Computed values

* K2LiInAs2 (space group Ibam): HSEsol conventional cell volume (Z = 4) 632.6 Å³
* Ag4 Ga1 (space group No. 43): DFT-r2SCAN conventional cell volume (40 atoms) 685.2 Å³
* Ga2 Se1 Te1 (space group No. 156): HSE06+D3 conventional cell volume 445.4 Å³, number of formula units Z 4
* Hf1 Si2 Ti2 Zr1 (space group No. 8): HSE03 conventional cell volume 206.7 Å³, number of formula units Z 2